r²SCAN gives W on Hf's site in amorphous HfO2 (mean over sites, Fermi level at the valence band's top, against bcc W and hcp Hf) (remark: the same calculation in HSE06 failed its lab check; a learned potential made the glass) a formation energy (charge +2) of 1.13 eV, a formation energy (charge +1) of 3.45 eV, a formation energy (charge 0) of 6.37 eV and a formation energy (charge -1) of 10.03 eV.
r²SCAN gives interstitial Au in amorphous La2O3 (mean over sites, Fermi level at the valence band's top, against fcc Au) (remark: the same calculation in HSE06 failed its lab check; a learned potential made the glass) a formation energy (charge +3) of -1.71 eV, a formation energy (charge +2) of -0.80 eV, a formation energy (charge +1) of -0.38 eV, a formation energy (charge 0) of 2.25 eV and a formation energy (charge -1) of 3.25 eV.